* Cs2SrPb2Se2S2 in C2/m: PBEsol cell volume V (Z = 2) 604.0 Å³
* Hf2Ir6B7 (hafnium iridium boride) in P-3: PBE cell volume V (Z = 1) 173.1 Å³, volume per atom 11.54 Å³
* intermetallic Ba5Sr3Ca2Zn2 in Imm2: r2SCAN cell volume V 1160 Å³, number of formula units Z 2, volume per atom 48.34 Å³
* Li2ZnSiS4 in Pmn2_1: PBEsol cell volume V (16 atoms) 303.7 Å³, volume per atom 18.98 Å³
* Rb2K2Cd2SnSi in Amm2: PET-OMat-S (machine-learned potential) cell volume V 620.1 Å³, number of atoms in the cell 16
* In2B2As3P in Fmm2: PBEsol cell volume V 620.6 Å³, number of atoms in the cell 32
* BaSrTiF6 in Pc: r2SCAN+U cell volume V 282.6 Å³, number of atoms in the cell 18
* ThAu2AlSi (thorium gold aluminum silicide) in P4/nmm: r2SCAN cell volume V 196.4 Å³, number of atoms in the cell 10